## monoclinic Ti4AlBi (space group No. 12)
PET-OMAD-S (machine-learned potential) results
highest phonon frequency at q = 0 for the cell used in the calculation: 302.8 1/cm

## monoclinic Ag3AlGa2O6 (space group No. 12)
DFT-r2SCAN results
highest phonon frequency at q = 0 for the cell used in the calculation: 683.9 1/cm
ΔH_mix relative to AgAlO2 (R-3m) and AgGaO2 (R-3m): 4.029 meV per atom

## rhombohedral Ba3CaSr4Cd8 (space group No. 160)
PET-OMat-S (machine-learned potential) results
remark: doubtful: it relaxed to a cell whose proportions differ from the given one's by over 8%
highest phonon frequency at q = 0 for the cell used in the calculation: 141.0 1/cm
ΔH_mix relative to BaSrCd2 (R3m) and CaSrCd2 (R3m): 11.88 meV per atom

## BaMnSO (space group P21/m), -1% biaxial strain in the (010) plane
DFT-r2SCAN results
highest phonon frequency at q = 0 for the cell used in the calculation: 633.3 1/cm
maximum spin magnetic moment on a single atom: 3.864 Bohr magnetons
strain energy per atom: 1.996 meV per atom
average in-plane stress (tensile positive): -1.618 GPa

## monoclinic YInGaAlN4 (space group No. 6)
DFT-r2SCAN results
highest phonon frequency at q = 0 for the cell used in the calculation: 723.3 1/cm
ΔH_mix relative to YGa2AlN4 (Pmm2) and YIn2AlN4 (Pmm2): 1.148 meV per atom

## TiMn7Ge4 (space group C2/m)
PET-OMat-S (machine-learned potential) results
highest phonon frequency at q = 0 for the cell used in the calculation: 311.5 1/cm

## tetragonal ZrPd2Zn3 (space group No. 99)
PET-MAD-S 1.6 (machine-learned potential) results
highest phonon frequency at q = 0 for the cell used in the calculation: 215.4 1/cm

## orthorhombic CsRbLiDyBr6 (space group No. 47)
PET-OMat-S (machine-learned potential) results
highest phonon frequency at q = 0 for the cell used in the calculation: 189.7 1/cm

## monoclinic AgAuSe (space group No. 11)
PET-OMat-S+D3(BJ) (machine-learned potential) results
remark: doubtful: it relaxed to a cell whose proportions differ from the given one's by over 8%
highest phonon frequency at q = 0 for the cell used in the calculation: 226.1 1/cm

## monoclinic CdZn2SeS2 (space group No. 9)
DFT-PBEsol results
highest phonon frequency at q = 0 for the cell used in the calculation: 318.1 1/cm
ΔH_mix relative to CdZn2Se3 (Cc) and CdZn2S3 (Cc): 4.432 meV per atom

## hexagonal YCO3F (space group No. 189)
DFT-r2SCAN results
highest phonon frequency at q = 0 for the cell used in the calculation: 1500 1/cm

## rhombohedral AuCrS2 (space group No. 166), -2% equibiaxial strain in (10-10)
DFT-r2SCAN results
highest phonon frequency at q = 0 for the cell used in the calculation: 452.0 1/cm
maximum spin magnetic moment on a single atom: 2.844 Bohr magnetons
strain energy per atom: 11.66 meV per atom
average in-plane stress (tensile positive): -4.922 GPa

## orthorhombic Hg4SeS3 (space group No. 38)
PET-OMat-S (machine-learned potential) results
highest phonon frequency at q = 0 for the cell used in the calculation: 254.6 1/cm
ΔH_mix relative to HgS (P42/mnm) and HgSe (P42/mnm): 4.515 meV per atom

## orthorhombic CdAlInO4 (space group No. 74)
DFT-r2SCAN results
highest phonon frequency at q = 0 for the cell used in the calculation: 672.0 1/cm
ΔH_mix relative to CdAl2O4 (Fd-3m) and CdIn2O4 (Fd-3m): 33.87 meV per atom